First-principles data

Crystal, Symmetry, System, Method, Remark, Result
BaCaOS, #186, -, DFT (r2SCAN), -, volume 26.0 Å³ per atom
Rb₅InPb₈, #166, -, r2SCAN + spin-orbit coupling, "The undoped crystal's own electrons and holes change the coefficient by 10 μV/K or more up to 10¹⁹ per cm³ at 600 K and up to 10²⁰ at 900 K, and the second set's often at heavier doping and lower temperature too. Those values hang on the gap, and on giving electrons and holes the same relaxation time. r2SCAN usually makes a gap too narrow. HSE06 gives these bands a gap of 0.50 eV", undoped conductivity over relaxation time (300 K) 0.0027 ×10¹⁸ per Ω m s; undoped conductivity over relaxation time (600 K) 0.33 ×10¹⁸ per Ω m s; undoped conductivity over relaxation time (900 K) 1.9 ×10¹⁸ per Ω m s
Mg₁₄NbSb, #187, -, DFT (r2SCAN), -, field gradient Vzz (Nb) -1.89 ×10²¹ V/m²; field gradient's asymmetry (Nb) 0.87; quadrupole coupling size (Nb) 14.6 MHz; highest NQR line (Nb) 2.28 MHz; field gradient Vzz (Sb) -2.11 ×10²¹ V/m²; field gradient's asymmetry (Sb) 0.09
CsPbVS₄, #11, -, r2SCAN+rVV10, has imaginary modes, most imaginary phonon frequency -35 cm-1; highest phonon frequency 517 cm-1; highest longitudinal phonon frequency at gamma 517 cm-1
layered monoclinic GeS₂, -, carriers: electrons, "HSE06 with spin-orbit coupling where it matters, at 300 K", -, density-of-states mass of the electrons in HSE06 1.57 mₑ
Ac₂Be₂SiO₇, #113, -, DFT (r2SCAN), -, field gradient Vzz (Si) 1.84 ×10²¹ V/m²; field gradient's asymmetry (Si) 0.00
MgCo₄P₂, #136, -, DFT (r2SCAN), -, permittivity at 633 nm (ε1) -5.9; permittivity at 633 nm (ε2) 22
ErBi₂O₄Br, #123, at T = 300 K, DFT (r2SCAN), -, cubic forces at classical thermal displacements percent of harmonic 15; four phonon percent of heat carrying phonons scattering 11; tunnelling percent of conductivity 3
MgPaUO₆, #163, -, r2SCAN shifted to the HSE06 gap, -, onset of direct absorption at 1 per μm 3.79 eV; theoretical onset above band gap 0.06 eV; onset of direct absorption at 10 per μm 5.91 eV; direct absorption at 589 nm 0.00 per μm; efficiency of an ideal solar cell 0.5 μm thick by direct absorption 0.3 %
Ca₂ZnZrS₅, #36, -, DFT (r2SCAN), -, mean Bader basin volume (Ca) 13.8 Å³; mean Bader basin volume (Zn) 12.4 Å³; mean Bader basin volume (Zr) 12.4 Å³; mean Bader basin volume (S) 28.2 Å³
α-Al₂O₃, -, Ga_Al-Si_Al associate, hybrid DFT (HSE06), some electrons of Ga_Al–Si_Al(-3) may be the host's own, transition level above valence band (-1/-3) 7.35 eV; transition level below conduction band (-1/-3) 0.75 eV
NaZn13-type LaCu₁₃, -, -, DFT (r2SCAN), -, elastic constant (C11) 194 GPa; elastic constant (C12) 99.2 GPa; elastic constant (C44) 38.7 GPa
EuNi₃, #166, -, DFT (r2SCAN), -, lowest optical phonon at the zone centre (negative if imaginary) 61.59 cm⁻¹
Ca₃V₁₂O₂₉(BO₃), #1, -, hybrid DFT (HSE06), -, density 3.18 g/cm³; energy above competing phases 34 meV/atom
BaUTiO6, P21/c, -, DFT (r2SCAN), -, elastic constant (C11) 91.4 GPa; elastic constant (C12) 66.9 GPa; elastic constant (C13) 50.1 GPa; elastic constant (C22) 155 GPa; elastic constant (C23) 75.9 GPa; elastic constant (C33) 139 GPa
Zr8Bi, Cmcm, -, DFT (r2SCAN), -, formation energy -0.05 eV per atom